DFT results

r2SCAN with HSE06 band edges predicts that Tm substituting for Mg (TmMg) in Mg2OSe (No. 59) (at (0.25, 0.25, 0.17), Wyckoff 2a) (remark: further charges may be stable) has a zero-phonon line for hole capture in charge state 0 of 2.95 eV, a Franck-Condon shift dFC for capture of a hole by a center of charge 0 of 0.47 eV, an avg. phonon energy (h⁺ capture at q = 0) of 36 meV, a lower bound on the electron–phonon coupling strength (Huang–Rhys S) for hole capture at defect charge 0 of 13.0, a classical barrier ΔEb for non-radiative hole capture in the 0 charge state of 3.31 eV and a photoluminescence peak energy for radiative recombination of a valence-band hole with the defect in charge state 0 of 2.49 eV.

r2SCAN with HSE06 band edges predicts that a Ta vacancy (VTa) in M-type yttrium tantalate (remark: further charges may be stable) has a zero-phonon line (ZPL) for electron capture at q = -1 of 3.08 eV, a Franck–Condon shift for electron capture at charge -1 of 1.22 eV, a PL peak position for radiative electron capture by the -1 charge state of 1.87 eV and an emission linewidth at 300 K for electron capture by the -1 charge state of 0.85 eV.